According to r2SCAN+U, hexagonal Ba₃NiIr₂O₉ (P6₃/mmc, no. 194) has a one-dimensional rms displacement of Ba atoms at 298 K of 0.087 Å, a one-dimensional rms displacement of Ni atoms at 298 K of 0.071 Å, a one-dimensional rms displacement of Ir atoms at 298 K of 0.062 Å and a one-dimensional rms displacement of O atoms at 298 K of 0.096 Å. According to r2SCAN+U, NiGaO3 (Pnma) has a ρ of 5.81 g/cm3, an energy relative to competing phases of 57 meV/atom and a N(EF) of 0.03 per eV per atom.